Calculated properties

DFT-r2SCAN run on Sr2PtAuGa12 (I4/mmm) finished: unit-cell parameter a = 6.260 Å, cell length c = 16.12 Å, mass density = 7.382 g/cc, avg. NN distance r_NN = 2.649 Å, distance from gold to the closest atom in its first coordination shell = 2.659 Å, maximum first-shell bond length around gold = 2.659 Å
DFT-r2SCAN run on ZrNiGe (P4/nmm), at 5 GPa finished: unit-cell parameter a = 3.798 Å, cell length c = 6.370 Å, mass density = 8.045 g/cc, avg. NN distance r_NN = 2.532 Å, distance from germanium to the closest atom in its first coordination shell = 2.427 Å, maximum first-shell bond length around germanium = 2.788 Å